According to PBE, Hg2SSe (space group P-4m2) has a unit cell volume of 115.5 Å³, a number of formula units Z of 1 and a volume per atom of 28.89 Å³.
According to r²SCAN, Ba1 Pt1 Sn1 (space group P213) has a unit cell volume of 365.5 Å³ and a number of formula units Z of 4.
According to r²SCAN+rVV10, Ba2 Br1 Cu1 O3 (space group C2/m) has a unit cell volume (Z = 2) of 301.3 Å³.
According to r²SCAN, Ga2 Ge1 Se1 (space group I-42d) has a unit cell volume (Z = 4) of 380.0 Å³ and a volume per atom of 23.75 Å³.
At the r²SCAN level, C1 Mn3 W1 (space group Pm-3m) shows a unit cell volume (Z = 1) of 55.10 Å³.
At the PBEsol+D3(BJ) level, Al1 B2 Ba1 Ga1 O7 (space group R3) shows a unit cell volume (hexagonal axes) of 542.6 Å³, a number of formula units Z of 3 and a volume per atom of 15.07 Å³.
According to PBE, Ho2 Mn3 Pd3 (space group P63/mmc) has a unit cell volume of 278.6 Å³ and a number of formula units Z of 2.
According to PBEsol, Ir1 Te6 V2 (space group C2/m) has a unit cell volume of 423.3 Å³, a number of atoms in the cell of 18 and a volume per atom of 23.52 Å³.
At the r²SCAN+rVV10 level, Cs1 I11 Nb6 (space group P6322) shows a unit cell volume of 1264 Å³ and a number of atoms in the cell of 36.
At the PBEsol level, Nb1 Sc2 Si2 (space group P4/mbm) shows a unit cell volume of 174.1 Å³ and a number of formula units Z of 2.
According to PBEsol, Na2MgSiS4 (space group Pmn21) has a unit cell volume (Z = 2) of 377.1 Å³.
At the PET-OMat-S (machine-learned potential) level, Ti1 V1 (space group P21/m) shows a unit cell volume of 61.22 Å³ and a number of formula units Z of 2.
At the r²SCAN+U level, NaMn2O4 (space group Cmcm) shows a unit cell volume (Z = 4) of 275.8 Å³ and a volume per atom of 9.850 Å³.
At the r²SCAN level, Pt1 Ru8 (space group I4/mmm) shows a unit cell volume (18 atoms) of 248.0 Å³.
At the HSE06 level, Au2 Ba1 Bi2 Ca1 (space group P-3m1) shows a unit cell volume of 178.7 Å³ and a number of atoms in the cell of 6.
At the PBEsol level, In1 Mg1 Rh2 (space group Cmcm) shows a unit cell volume of 247.8 Å³ and a number of formula units Z of 4.
At the r²SCAN level, C39 Ca6 Nb34 (space group I4/m) shows a unit cell volume (Z = 2) of 1863 Å³ and a volume per atom of 11.79 Å³.
According to r²SCAN, Cd2 Se2 Te1 Zn1 (space group P3m1) has a unit cell volume (6 atoms) of 172.6 Å³.
According to vdW-DF3-opt2, Na1 P1 Rb2 (space group P63/mmc) has a unit cell volume (Z = 2) of 265.4 Å³.
According to r²SCAN, NaFeS2 (space group P1) has a unit cell volume of 446.4 Å³ and a number of formula units Z of 5.
At the optB88-vdW level, PtIrNiAl (space group R3m) shows a unit cell volume (hexagonal axes, 24 atoms) of 339.5 Å³ and a volume per atom of 14.15 Å³.
At the rev-vdW-DF2 level, Ba1 Li4 P2 (space group Cmmm) shows a unit cell volume (14 atoms) of 289.8 Å³.
According to HSE06, Zn2Hg2SSe3 (space group Cm) has a unit cell volume of 405.7 Å³ and a number of atoms in the cell of 16.
According to HSE06, Ag1 Nb1 Se3 (space group Cmcm) has a unit cell volume of 428.2 Å³, a number of formula units Z of 4 and a volume per atom of 21.41 Å³.
According to PET-OMat-S (machine-learned potential), Pt1 S6 Se2 Sn3 (space group R-3m) has a unit cell volume (hexagonal axes, 36 atoms) of 885.6 Å³.
According to PET-OMat-S (machine-learned potential), Au1 Cs2 I6 Lu1 (space group P4/mmm) has a unit cell volume (Z = 1) of 468.9 Å³.
According to PBEsol, Al3 Cu1 Ni1 (space group P3m1) has a unit cell volume of 69.70 Å³ and a number of atoms in the cell of 5.
At the PET-OMAD-S (machine-learned potential) level, L12 Pt3Sn shows a unit cell volume (Z = 1) of 64.17 Å³.
According to r²SCAN, Mo1 Zn2 (space group R-3m) has a unit cell volume (hexagonal axes) of 132.3 Å³, a number of formula units Z of 3 and a volume per atom of 14.70 Å³.
According to revTPSS, Te (space group C2/m) has a unit cell volume of 190.7 Å³ and a number of atoms in the cell of 6.
At the PBEsol level, Al2 Fe1 Ir2 Mn1 Sc2 (space group P-4m2) shows a unit cell volume (8 atoms) of 115.1 Å³ and a volume per atom of 14.38 Å³.
At the PET-MAD-S 1.6 (machine-learned potential) level, Ru3 V2 Zn1 (space group P4/mmm) shows a unit cell volume of 80.77 Å³ and a number of formula units Z of 1.